Compound & Symmetry & Theory & Result \\
\hline
monoclinic Na$_2$WO$_2$F$_4$ & C2/m, monoclinic & r²SCAN0+SOC & unit cell volume (Z = 2) 267.9 Å³; volume per atom 14.89 Å³ \\
trigonal TaMoS$_2$Se$_2$ & P3m1, trigonal & PBE+D3(BJ) & unit cell volume (Z = 2) 231.1 Å³ \\